Simulation summary

At the r2SCAN, harmonic level, wolframite InTaO₄ shows a ratio of the lowest phonon gap's upper edge to its lower (1 if there is no gap) by r2SCAN of 1, a zero-point energy by r2SCAN of 68.1 meV per atom and a vibrational entropy at 298 K by r2SCAN of 116.4 J/(mol K).
At the r2SCAN, harmonic level, monoclinic HfSnO₄ [P2/c, #13] shows a ratio of the lowest phonon gap's upper edge to its lower (1 if there is no gap) by r2SCAN of 1, a zero-point energy by r2SCAN of 68.6 meV per atom and a vibrational entropy at 298 K by r2SCAN of 111.6 J/(mol K).
At the r2SCAN, harmonic level, monoclinic SrAl₂O₄ shows a ratio of the lowest phonon gap's upper edge to its lower (1 if there is no gap) by r2SCAN of 1.05, a zero-point energy by r2SCAN of 79.3 meV per atom and a vibrational entropy at 298 K by r2SCAN of 125.3 J/(mol K). Experiment gives it a standard entropy of 108.8 J/(mol K) (298 K).
At the r2SCAN, harmonic level, 211 MAX phase Hf₂AlC (element: Al) shows a ratio of the lowest phonon gap's upper edge to its lower (1 if there is no gap) by r2SCAN of 1.53, a zero-point energy by r2SCAN of 50.6 meV per atom, a vibrational entropy at 298 K by r2SCAN of 105.2 J/(mol K), a mean frequency of Al's vibrations by r2SCAN of 207 cm⁻¹, a mean force constant of Al by r2SCAN of 78 N/m and a root-mean-square displacement of Al along one axis at 0 K by r2SCAN of 0.0594 Å.
At the r2SCAN, harmonic level, cubic Ti₃AlC₄ [Pm3̄m, #221] shows a ratio of the lowest phonon gap's upper edge to its lower (1 if there is no gap) by r2SCAN of 1, a zero-point energy by r2SCAN of 78.6 meV per atom and a vibrational entropy at 298 K by r2SCAN of 108.8 J/(mol K).
According to r2SCAN, harmonic, rhombohedral Sc₃N₂ [R3̄m, #166] has a ratio of the lowest phonon gap's upper edge to its lower (1 if there is no gap) by r2SCAN of 1.07, a zero-point energy by r2SCAN of 62.9 meV per atom and a vibrational entropy at 298 K by r2SCAN of 88.0 J/(mol K).
At the r2SCAN, harmonic level, Sc2NiGe6 [Cmmm] shows a ratio of the lowest phonon gap's upper edge to its lower (1 if there is no gap) by r2SCAN of 1, a zero-point energy by r2SCAN of 31.1 meV per atom and a vibrational entropy at 298 K by r2SCAN of 293.4 J/(mol K).
At the r2SCAN, harmonic level, monoclinic HfZr₄O [C2/c, #15] (element: O) shows a ratio of the lowest phonon gap's upper edge to its lower (1 if there is no gap) by r2SCAN of 1.57, a zero-point energy by r2SCAN of 35.7 meV per atom, a vibrational entropy at 298 K by r2SCAN of 190.8 J/(mol K), a mean frequency of O's vibrations by r2SCAN of 410 cm⁻¹, a mean force constant of O by r2SCAN of 162 N/m and a root-mean-square displacement of O along one axis at 0 K by r2SCAN of 0.0529 Å.